First-principles data

Pd$_8$Mn$_2$S [P4/mmm]
functional: r²SCAN
plasma frequency: 3.76 eV
rms Fermi velocity: 4.34 ×10⁵ m/s
resistivity times mean free path: 17.0 ×10⁻¹⁶ Ω m²
lowest plasma frequency: 3.55 eV
highest plasma frequency: 4.15 eV
resistivity times mean free path along best axis: 14.6 ×10⁻¹⁶ Ω m²